DFT results

| crystal | space group | theory | result |
|---|---|---|---|
| RhBiSb | P2₁/c, monoclinic | DFT (r2SCAN) | rhodium electric field gradient (Vzz) 5.00 ×10²¹ V/m²; EFG asymmetry (Rh) 0.79; bismuth electric field gradient (Vzz) 24.8 ×10²¹ V/m²; EFG asymmetry (Bi) 0.93; unsigned quadrupole coupling constant (QCC) of Bi 253 MHz; max. NQR freq. (Bi) 39.0 MHz |
| YTaGa | P4/nmm | DFT (r2SCAN) | yttrium electric field gradient (Vzz) -3.67 ×10²¹ V/m²; EFG asymmetry (Y) 0.00; tantalum electric field gradient (Vzz) -2.07 ×10²¹ V/m²; EFG asymmetry (Ta) 0.00; unsigned quadrupole coupling constant (QCC) of Ta 159 MHz; max. NQR freq. (Ta) 34.0 MHz |
| LaFeO₂(O₂) | P1̄, triclinic | r2SCAN+U | lanthanum electric field gradient (Vzz) 11.2 ×10²¹ V/m²; EFG asymmetry (La) 0.13; unsigned quadrupole coupling constant (QCC) of La 55.7 MHz; max. NQR freq. (La) 11.9 MHz; iron electric field gradient (Vzz) -8.95 ×10²¹ V/m²; EFG asymmetry (Fe) 0.62 |
| Ca₃GaAl₃ | C2/m, monoclinic | DFT (r2SCAN) | gallium electric field gradient (Vzz) 2.64 ×10²¹ V/m²; EFG asymmetry (Ga) 0.00; unsigned quadrupole coupling constant (QCC) of Ga 10.9 MHz; max. NQR freq. (Ga) 5.46 MHz |
| NbZn₄ | Imma, orthorhombic | DFT (r2SCAN) | niobium electric field gradient (Vzz) -5.42 ×10²¹ V/m²; EFG asymmetry (Nb) 0.10; unsigned quadrupole coupling constant (QCC) of Nb 41.9 MHz; max. NQR freq. (Nb) 6.98 MHz |
| Ba2CeZrS6 | P21/c | r2SCAN+rVV10 | barium electric field gradient (Vzz) -4.13 ×10²¹ V/m²; EFG asymmetry (Ba) 0.67; unsigned quadrupole coupling constant (QCC) of Ba 23.6 MHz; max. NQR freq. (Ba) 12.6 MHz; cerium electric field gradient (Vzz) 1.53 ×10²¹ V/m²; EFG asymmetry (Ce) 0.38 |
| K₃WOS₃Cl | Pca2₁, orthorhombic | r2SCAN+rVV10 | tungsten electric field gradient (Vzz) -9.24 ×10²¹ V/m²; EFG asymmetry (W) 0.09; oxygen electric field gradient (Vzz) -0.38 ×10²¹ V/m²; EFG asymmetry (O) 0.80; unsigned quadrupole coupling constant (QCC) of O 0.237 MHz; max. NQR freq. (O) 0.065 MHz |
| AgSb2TeSe3 | R-3m | r2SCAN+rVV10 | silver electric field gradient (Vzz) 6.50 ×10²¹ V/m²; EFG asymmetry (Ag) 0.00; tellurium electric field gradient (Vzz) 10.3 ×10²¹ V/m²; EFG asymmetry (Te) 0.00; selenium electric field gradient (Vzz) 4.42 ×10²¹ V/m²; EFG asymmetry (Se) 0.48 |